Calculated properties

[DFT (r2SCAN)] MnPd6Au5 in Cmmm, No. 65: states at Fermi level with spin-orbit coupling = 0.47 per eV per atom
[r2SCAN+rVV10] K2ReBr5Cl in I4mm, No. 107: hole mass (in the ab plane) = 2.3 m_e, hole mass (along c) = 1.2 m_e
[r2SCAN with HSE06 band edges] 15R-silicon carbide, substitutional aluminum on the silicon site (AlSi), 3a site at x = 0, y = 0, z = 0.53, growth conditions giving the lowest defect formation energy (remark: further charges may be stable): formation energy with Fermi level at valence band top (charge -1) = 2.16 eV
[DFT (r2SCAN)] Sc2CuZn16 in R3m, No. 160: interband ε2 (3 eV) = 25, interband ε2 (5 eV) = 5.5
[r2SCAN+rVV10] CsNaZnBr4 in P21/m, No. 11: mean electron mass = 0.38 electron masses
[r2SCAN with HSE06 band edges] Ni3Si/InGaAs2 (001) stack (remark: this method failed its lab check): electron barrier = 0.05 eV, hole barrier = 0.47 eV
[DFT (r2SCAN)] Ti5Co4Cu in P4/mmm, No. 123: lattice constant a = 3.007 Å, lattice constant c = 14.99 Å, density = 6.599 g/cm³, mean distance to the nearest neighbour = 2.595 Å, shortest distance between two atoms = 2.586 Å
[DFT (r2SCAN)] YMn2PN in Cmcm, No. 63: net moment = 0.00 μB per atom
[DFT (PBEsol)] AgRa2ReO6 in Fm-3m: bulk modulus = 103 GPa
[revTPSS] zircon dysprosium vanadate: energy of formation = -3.02 eV per atom
[r2SCAN+rVV10] cubic SrTe (100) covered by scheelite CaWO4 (001): work of separation = 0.419 J/m², shortest distance across = 2.42 Å, interface dipole = -0.183 eV
[hybrid DFT (HSE06)] zinc selenide, vacancy–indium complex (VSe–InZn): metastable transition level above valence band (+3/+2) = 0.39 eV, metastable transition level below conduction band (+3/+2) = 2.02 eV, metastable transition level above valence band (+2/+1) = 0.22 eV, metastable transition level below conduction band (+2/+1) = 2.20 eV, metastable transition level above valence band (+1/0) = 2.14 eV, metastable transition level below conduction band (+1/0) = 0.27 eV
[r2SCAN+U] Ba3Mn2ScO9 in P-3m1, No. 164: unscreened plasma energy of free electrons = 1.44 eV, least unscreened plasma energy over polarisations = 1.05 eV, lowest plasmon = 0.83 eV, width of clear window above plasmon = 0.00 eV, sunlight absorbed by an opaque piece = 80 %, daylight through a 10 nm film = 66 %
[DFT (r2SCAN)] Pt2Ag5 in C2/m: elastic constant (C46) = -6.8 GPa
[rev-vdW-DF2] magnesium titanate in P4mm, No. 99: energy of formation = -2.95 eV per atom [measured: MgTiO3 (R-3): formation enthalpy -1571.1 kJ/mol, or -3.2567 eV/atom (298 K)]
[DFT (r2SCAN)] ZnSnAsP in Cc, at 300 K: median free path (heat carriers) = 610 nm, median speed (heat carriers) = 2.6 km/s, median lifetime (heat carriers) = 240 ps
[PET-MAD-S 1.6 (machine-learned potential)] Mg2HfZn3 in P4/mmm, No. 123: elastic constant C44 = 65.02 GPa, Poisson's ratio (Hill average) = 0.271, longitudinal speed of sound in a polycrystal = 4.203 km/s, transverse speed of sound in a polycrystal = 2.356 km/s, elastic Debye temperature = 301.5 K
[r2SCAN+rVV10 with HSE06 band edges] tetragonal ZnSnP2 (100)/monoclinic Ba2ZnO3 (001) stack: valence offset (film less substrate) = 1.44 eV, conduction offset (film less substrate) = -1.31 eV
[r2SCAN with HSE06 band edges] Bi2W2O9 in Pbcn, Sn on Bi's site, in the growth that favours it most: formation energy with Fermi level at valence band top (charge +1) = -1.07 eV, formation energy with Fermi level at valence band top (charge 0) = 1.41 eV, formation energy with Fermi level at valence band top (charge -1) = 3.60 eV
[r2SCAN with HSE06 band edges] zinc rhodium oxide spinel, substitutional lithium on the zinc site (LiZn), in the growth environment that most promotes this defect (remark: further charges may be stable): formation energy with Fermi level at valence band top (charge -1) = 1.16 eV
[DFT (r2SCAN)] Au5Al in C2/m: colour CIELAB (L*) = 87, colour CIELAB (a*) = 1, colour CIELAB (b*) = 15, colour CIELAB (C*) = 15
[DFT (PBEsol)] manganese metastannate in R-3, No. 148, keeping the MgSnO3 lattice: computed band gap = 0.00 eV
[HSE06 + spin-orbit coupling] PbZnF6 in R-3, No. 148, n-type carriers: Seebeck coefficient at 600 K (doping 1e+18 per cm³) = -528 μV/K, Seebeck coefficient at 600 K (doping 1e+19 per cm³) = -331 μV/K, Seebeck coefficient at 600 K (doping 1e+20 per cm³) = -150 μV/K, Seebeck coefficient at 600 K (doping 1e+21 per cm³) = -42 μV/K
[DFT (r2SCAN)] LaPtO3 in C2/m, No. 12: electrons per atom (filled shells, La 5d) = 1.1, band centre from the valence band top (filled shells, La 5d) = -3.95 eV, electrons per atom (filled shells, La 4f) = 0.2, band centre from the valence band top (filled shells, La 4f) = -3.05 eV, electrons per atom (filled shells, Pt 5d) = 7.9, band centre from the valence band top (filled shells, Pt 5d) = -3.47 eV
[r2SCAN + spin-orbit coupling] K2SnAs2S6 in P-3, No. 147, n-type carriers: Seebeck coefficient at 300 K (doping 1e+18 per cm³) = -420 μV/K, Seebeck coefficient at 300 K (doping 1e+19 per cm³) = -229 μV/K, Seebeck coefficient at 300 K (doping 1e+20 per cm³) = -80 μV/K, Seebeck coefficient at 300 K (doping 1e+21 per cm³) = -19 μV/K
[r2SCAN+U] SrFe2(P2O7)2 in P-1, No. 2: elastic constant (C24) = 10.0 GPa, elastic constant (C25) = -19.6 GPa, elastic constant (C26) = 8.0 GPa, elastic constant (C34) = -14.4 GPa, elastic constant (C35) = -5.0 GPa, elastic constant (C36) = 18.5 GPa
[DFT (r2SCAN)] LiZn14Pd4AlO20 in P-42m, No. 111: shear modulus = 38 GPa, Young's modulus = 106 GPa
[DFT (r2SCAN)] TiSn2O4 in P42/mbc, O 1s core level, reference: IrO2, in space group 136: binding energy from the valence band top = 529.38 eV, binding energy shift = -0.62 eV, initial state part of the shift = -1.56 eV, screening part of the shift = 0.94 eV
[PET-OMat-S (machine-learned potential)] Y5CoAg4 in P4/mmm, No. 123: bulk modulus = 68 GPa
[DFT (r2SCAN)] Nb3CoAl2C in Fd-3m: states at the Fermi level per eV per atom of its element (Nb 4d) = 0.59, states at the Fermi level per eV per atom of its element (Co 3d) = 1.17, states at the Fermi level per eV per atom of its element (Al 3p) = 0.12, states at the Fermi level per eV per atom of its element (C 2p) = 0.10
[r2SCAN+rVV10] IrV5Te12 in Cm: states at Fermi level with spin-orbit coupling = 0.37 per eV per atom
[r2SCAN+rVV10] antiperovskite Sr3GeO in Pnma, No. 62, temperature: 600 K: median free path (heat carriers) = 2.9 nm, median speed (heat carriers) = 2.0 km/s, median lifetime (heat carriers) = 1.8 ps